DFT results

Compound	Space group	Method	Result	expt.
Rh₅Hf₄Y	P4/mmm, tetragonal	r2SCAN meta-GGA	E_above_hull 26 meV/atom; atomisation energy per atom 6.58 eV/atom; Fermi-level density of states 0.65 per eV per atom; band value of the electronic specific heat coefficient 15.3 mJ/(mol K²); calculated density 12.21 g/cm³; SOC-corrected formation energy -0.910 eV/atom	-
GaPd₂Dy	Pnma, orthorhombic	r2SCAN meta-GGA	E_above_hull 0.0 meV/atom; Fermi-level density of states 0.54 per eV per atom; band value of the electronic specific heat coefficient 5.08 mJ/(mol K²); calculated density 10.23 g/cm³	-
CmRuCu	Imma, orthorhombic	r2SCAN meta-GGA	E_above_hull 0.0 meV/atom; atomisation energy per atom 4.88 eV/atom; Fermi-level density of states 0.67 per eV per atom; band value of the electronic specific heat coefficient 1.90 ×10⁻⁴ k_B/K per atom; calculated density 13.26 g/cm³; M_tot 0.00 μB per formula unit	-
Al₅Au₃Y₂	Cmc2₁, orthorhombic	r2SCAN meta-GGA	E_above_hull 18 meV/atom; atomisation energy per atom 4.37 eV/atom; Fermi-level density of states 0.29 per eV per atom; band value of the electronic specific heat coefficient 6.7 mJ/(mol K²); calculated density 7.93 g/cm³; SOC-corrected formation energy -0.757 eV/atom	-
AlPd₃Zr₂	P6₃/mmc, hexagonal	r2SCAN meta-GGA	E_above_hull 79 meV/atom; atomisation energy per atom 5.27 eV/atom; Fermi-level density of states 0.62 per eV per atom; band value of the electronic specific heat coefficient 8.82 mJ/(mol K²); calculated density 8.57 g/cm³	-
Ag7Au3Al	P3m1	r2SCAN meta-GGA	E_above_hull 98 meV/atom; atomisation energy per atom 3.11 eV/atom; Fermi-level density of states 0.31 per eV per atom; band value of the electronic specific heat coefficient 7.9 mJ/(mol K²); calculated density 11.47 g/cm³; SOC-corrected formation energy -0.022 eV/atom	-
CaLa2Bi3	Immm	r2SCAN+rVV10	E_above_hull 82 meV/atom; atomisation energy per atom 4.15 eV/atom; Fermi-level density of states 0.73 per eV per atom; band value of the electronic specific heat coefficient 10.32 mJ/(mol K²); calculated density 7.32 g/cm³; SOC-corrected formation energy -1.134 eV/atom	-
Cu2MnAl Heusler alloy	Fm-3m	r2SCAN meta-GGA	E_above_hull 0.0 meV/atom; atomisation energy per atom 3.88 eV/atom; Fermi-level density of states 0.30 per eV per atom; band value of the electronic specific heat coefficient 2.88 mJ/(mol K²); calculated density 6.74 g/cm³	density 6.6 g/cm³ (β, ordered Heusler, calculated from X-ray structure)
ScPt2Si2	C2/m	r2SCAN meta-GGA	E_above_hull 58 meV/atom; atomisation energy per atom 5.94 eV/atom; Fermi-level density of states 0.31 per eV per atom; band value of the electronic specific heat coefficient 3.65 mJ/(mol K²); calculated density 9.89 g/cm³; SOC-corrected formation energy -0.979 eV/atom	-
BaMgRuP	P4/nmm	r2SCAN+rVV10	E_above_hull 125 meV/atom; atomisation energy per atom 4.23 eV/atom; Fermi-level density of states 0.40 per eV per atom; band value of the electronic specific heat coefficient 3.72 mJ/(mol K²); calculated density 4.69 g/cm³	-
CuPtIrHf	Pmmm, orthorhombic	r2SCAN meta-GGA	E_above_hull 9 meV/atom; atomisation energy per atom 6.56 eV/atom; Fermi-level density of states 0.18 per eV per atom; band value of the electronic specific heat coefficient 1.72 mJ/(mol K²); calculated density 17.29 g/cm³; SOC-corrected formation energy -0.787 eV/atom	-
Ti₃CoSe₆	R3̄, rhombohedral	r2SCAN meta-GGA	E_above_hull 6 meV/atom; atomisation energy per atom 4.56 eV/atom; Fermi-level density of states 0.44 per eV per atom; band value of the electronic specific heat coefficient 10.3 mJ/(mol K²); calculated density 5.64 g/cm³	-
Ca2Pd5Zn2Sb	P4/mbm	r2SCAN meta-GGA	E_above_hull 65 meV/atom; atomisation energy per atom 3.71 eV/atom; Fermi-level density of states 0.23 per eV per atom; band value of the electronic specific heat coefficient 5.5 mJ/(mol K²); calculated density 8.01 g/cm³; SOC-corrected formation energy -0.687 eV/atom	-
Cu₅Ni₅Y₂	Pmmm, orthorhombic	r2SCAN meta-GGA	E_above_hull 0.0 meV/atom; atomisation energy per atom 4.50 eV/atom; Fermi-level density of states 0.36 per eV per atom; band value of the electronic specific heat coefficient 10.1 mJ/(mol K²); calculated density 7.93 g/cm³	-
Cu₂CaSrGe₂	P3̄m1, trigonal	r2SCAN meta-GGA	E_above_hull 27 meV/atom; atomisation energy per atom 3.71 eV/atom; Fermi-level density of states 0.62 per eV per atom; band value of the electronic specific heat coefficient 8.82 mJ/(mol K²); calculated density 5.05 g/cm³	-
Rh₅FeHf₆	Cmmm, orthorhombic	r2SCAN meta-GGA	E_above_hull 52 meV/atom; atomisation energy per atom 6.61 eV/atom; Fermi-level density of states 0.69 per eV per atom; band value of the electronic specific heat coefficient 19.6 mJ/(mol K²); calculated density 13.33 g/cm³; SOC-corrected formation energy -0.778 eV/atom	-